AuZn2Ag (P4/mmm) was studied in PBEsol, where its DOS within ~0.2 eV of EF equals 0.240 states/eV per atom, its average band velocity magnitude at EF equals 13.61 10⁵ m/s, its G_VRH equals 25.14 GPa, its VRH Young's modulus equals 70.72 GPa, its elastic tensor component C11 equals 132.6 GPa and its elastic tensor component C12 equals 124.1 GPa. Hf (R3̄m, No. 166) was studied in r2SCAN, where its B0 equals 110 GPa. Measurements on Hf (hcp, P63/mmc) find a bulk modulus of 109 GPa (polycrystal, 298 K). Within r2SCAN, Na₂DyMoO₄(PO₄) (Ibca, No. 73) is found to have an E(VB) − E(VB−1) of 0.00 eV. Within r2SCAN, NbCoAu (Cmcm, No. 63) is found to have a total magnetic moment per atom of 0.00 μ_B/atom. A tungsten dopant on a tantalum site (W_{Ta}) in Sr₃Ta₆Si₄O₂₆ (P6̄2m, No. 189) was studied in r2SCAN with HSE06 band edges (remark: further charges may be stable), where its number of unpaired electrons per defect of charge +1 equals 0.00 and its number of unpaired electrons per defect of charge 0 equals 1. Within r2SCAN+rVV10, non-crystalline Si₅B₁₀C₈₅ (3.046 g/cc) (remark: a learned potential made the glass; this method failed its lab check; its conductivities tend to be low) is found to have a thermal conductivity at 600 K from Allen-Feldman theory of 2.93 W/(m·K). Within r2SCAN, tin diffusing interstitially in bulk 2H-WSe₂ (q=+2) (remark: r2SCAN's barrier changed by -0.26 eV from the smaller supercell to the larger, so it may not be converged in the cell's size) is found to have an Em in the (0 0 1) plane of 1.28 eV. α-LiGaSiO₄ was studied in r2SCAN, where its elastic constant C15 equals 0.6 GPa. Mo substituting for Mg in wolframite-type MgWO4 (P2/c) (1 in 4) was studied in PBEsol+DMFT, where its largest local d moment surviving at long times in the paramagnet equals 2.652 Bohr magnetons and its maximum instantaneous local moment of a d shell equals 2.862 Bohr magnetons. CaNi₂RuO₆ (R3, No. 146) was studied in r2SCAN+U, where its Vzz(Ca) equals 2.52 ×10²¹ V/m², its quadrupole asymmetry parameter for calcium equals 0.09, its magnitude of e²qQ/h at the Ca site equals 2.49 MHz, its highest Ca NQR frequency equals 0.533 MHz, its Vzz(Ru) equals -3.20 ×10²¹ V/m² and its quadrupole asymmetry parameter for ruthenium equals 0.87. Within SOGGA, Ba₂CN₂BrI (Cm, No. 8) (remark: without LO-TO splitting) is found to have a highest-frequency Γ mode without LO–TO splitting of 2008 1/cm. Within HSE06, silver at an interstitial site (Agᵢ) in non-crystalline Al₂₅Hf₁₂.₅O₆₂.₅ (remark: this method failed its lab check; a learned potential made the glass) is found to have a standard deviation of the (+2/+1) charge transition level above the VBM across sites of 0.37 eV, a standard deviation of the (+1/0) charge transition level above the VBM across sites of 0.21 eV, a standard deviation of the (0/-1) charge transition level above the VBM across sites of 0.24 eV and a standard deviation of the (+1/-1) charge transition level above the VBM across sites of 0.21 eV. Within r2SCAN+rVV10, ScPt₃(100) [Pm3̄m] grown on SrGa₄O₇(110) [C2/c] (remark: this method failed a lab check: work of separation) is found to have a work of separation (WoS) of 2.35 J/m^2. PtAsP (P2₁3, No. 198) was studied in r2SCAN, where its NLO coefficient d_powder equals 20.8 pm/V, its d_max for E(2ω) ∥ E(ω) equals 28.4 pm/V, its index of refraction equals 4.448 and its Miller coefficient equals 0.003 pm/V. Within LDA, FeNi₂W (P4/mmm, No. 123) (remark: doubtful: it includes the strain energy of another functional's geometry) is found to have a formation energy from the elements of -0.11 eV per atom. Within r2SCAN, Ca₂PtAg (P2₁/m, No. 11) is found to have an elastic constant C44 of 33.9 GPa, an elastic constant C55 of 20.7 GPa, an elastic constant C66 of 32.0 GPa, an elastic constant C15 of 6.5 GPa, an elastic constant C25 of 0.0 GPa and an elastic constant C35 of 2.3 GPa. Within r2SCAN+rVV10, a two-dimensional crystal of PdPS (Pbcn, No. 60) (1 layer) is found to have a VBM depth below vacuum of 5.98 eV. Within r2SCAN+rVV10, Ag₂SbSeS₂ (Cmc2₁, No. 36) is found to have an ε′(633 nm) of 8.6 and an optical dielectric constant (imaginary part, 633 nm) of 2.5. Within r2SCAN, Ca₃Ag₂Zn(1 0 0) (P4/mmm, No. 123) (terminated by 3 Ca over Ag₂Zn and, on the other side, terminated by Ag₂Zn over 3 Ca) is found to have a mean surface excess energy per unit area of 0.85 J/m^2 and a mean direction-averaged surface stress (tensile positive) of 0.1 N/m. Within r2SCAN+U, Cu₂NbV₃(PO₄)₆ (P1, No. 1) is found to have an effective density of states in the valence band at room temperature of 1.1e+21 cm⁻³, an energy separation to the next valence band of the same spin of 0.22 eV and an energy spacing ΔE between the α- and β-spin valence-band tops of 1.08 eV. Within r2SCAN, TaRhCu (Ama2, No. 40) is found to have a DOS at the Fermi level of 0.41 per eV per atom. C15 CaAl₂ (Fd3̄m, No. 227) was studied in r2SCAN, where its unscreened plasma frequency equals 6.0 eV, its root mean square electron velocity on the Fermi surface equals 0.85 ×10⁶ m/s, its D(EF) including both spins equals 0.41 per eV per atom, its EPC constant λ equals 0.34, its transport electron-phonon coupling constant equals 0.33 and its median phonon energy weighted by α_tr²F(ω)/ω equals 26 meV. Within HSE06 + SOC, the junction between Zn₀.₆₈₇₅Cd₀.₃₁₂₅S₀.₁₂₅Se₀.₈₇₅ and ZnMgSe (Zn content 56.25%), coherently strained to (001)-oriented GaAs is found to have an Ec(Zn₀.₅₆₂₅Mg₀.₄₃₇₅Se) - Ec(Zn₀.₆₈₇₅Cd₀.₃₁₂₅S₀.₁₂₅Se₀.₈₇₅) of 0.462 eV, an Ev(Zn₀.₆₈₇₅Cd₀.₃₁₂₅S₀.₁₂₅Se₀.₈₇₅) - Ev(Zn₀.₅₆₂₅Mg₀.₄₃₇₅Se) of 0.344 eV, a calculated energy gap of Zn₀.₆₈₇₅Cd₀.₃₁₂₅S₀.₁₂₅Se₀.₈₇₅ of 1.963 eV and a calculated energy gap of Zn₀.₅₆₂₅Mg₀.₄₃₇₅Se of 2.770 eV. Within r2SCAN, Zr2TiNi4P4 (Pm) is found to have a 4d-projected electron count per Zr site in the occupied bands of 3.2, an occupied Zr 4d band center relative to the Fermi level of -3.32 eV, a 3d-projected electron count per Ti site in the occupied bands of 3.0, an occupied Ti 3d band center relative to the Fermi level of -2.51 eV, a 3d-projected electron count per Ni site in the occupied bands of 8.9 and an occupied Ni 3d band center relative to the Fermi level of -2.55 eV. Within r2SCAN + SOC, p-type carriers in α-Ca₂P₂O₇ (remark: The holes are so heavy that they may hop rather than move in bands, which the calculation assumes) is found to have a peak τ-scaled power factor σS²/τ at room temperature of 6.4 ×10¹⁰ W/(m K² s), a peak τ-scaled power factor σS²/τ at 600 K of 7.0 ×10¹⁰ W/(m K² s) and a peak τ-scaled power factor σS²/τ at 900 K of 7.2 ×10¹⁰ W/(m K² s). Ti₄WCu₃ (P4/mmm, No. 123) was studied in PBEsol, where its Debye temperature from elastic constants equals 346.4 K. Within PBEsol, MgZnSe₂ (Cmmm, No. 65) (1 + 1 superlattice) is found to have a formation energy from the elements of -0.89 eV per atom. MgZrNi₂ (Fm3̄m, No. 225) was studied in PBEsol, where its frequency of the lowest Γ-point optical mode (negative values denote imaginary frequencies) equals 120.1 1/cm. Within LDA, Zr₂Ge (I4/mcm, No. 140) is found to have a calculated E_gap of 0.00 eV. V₄FeGe₃ (I4/mcm, No. 140) was studied in PBEsol, where its frequency of the lowest Γ-point optical mode (negative values denote imaginary frequencies) equals 91.51 1/cm. Within r2SCAN, CoBe2B (Pnma) is found to have a formation energy from the elements of -0.20 eV per atom. Within r2SCAN+rVV10, Rb2NaScBr6 (Fm-3m) is found to have a calculated Eg (direct) of 3.54 eV.